We ran r2SCAN on BaLa2MgO5 (space group Immm) and found that its cell volume V (18 atoms) is 280.3 Å³.